Computed values

PSeCl [P3m1] / r2SCAN+D3(BJ) / V/N: 22.0 Å3/atom